Calculated properties

At the DFT-PBE level, InSn (space group P3m1) shows a volume of the unit cell of 111.7 Å³, a number of formula units Z of 2 and a volume per atom of 27.92 Å³. According to DFT-PBEsol, TaOSe (space group Pmn2_1) has a unit cell volume of 99.34 Å³ and a number of formula units Z of 2. At the DFT (r2SCAN) level, Hf2NbN3 (space group P-3m1) shows a unit cell volume of 67.98 Å³ and a number of atoms in the cell of 6. According to DFT (r2SCAN), Zr2Cd3 (space group P4/nmm) has a unit cell volume of 214.5 Å³ and a number of formula units Z of 2. At the DFT-PBEsol level, Cd3HgZnS5 (space group R3m) shows a unit-cell volume (hexagonal axes, 30 atoms) of 713.9 Å³ and a volume per atom of 23.80 Å³. According to DFT-PBE, NaLaZr2O6 (space group P4/mmm) has a conventional cell volume (Z = 1) of 141.2 Å³. According to DFT-PBE, YSiBr (space group P-3m1) has a unit cell volume (6 atoms) of 164.1 Å³. At the DFT (r2SCAN) level, CsVN2 (space group C2/c) shows a unit-cell volume of 364.3 Å³ and a number of formula units Z of 4. At the r2SCAN+U level, MgO (space group Fm-3m) shows a unit cell volume (Z = 4) of 74.32 Å³. According to DFT (r2SCAN), α-LiFeO2-type lithium indium oxide has a unit cell volume (Z = 4) of 174.3 Å³. According to SevenNet-l3i5 (machine-learned potential), Li2SbAsO6 (space group R3) has a volume of the unit cell (hexagonal axes) of 326.8 Å³ and a number of atoms in the cell of 30. At the DFT (r2SCAN) level, Fr4AmO5 (space group C2) shows a unit cell volume (Z = 2) of 518.4 Å³.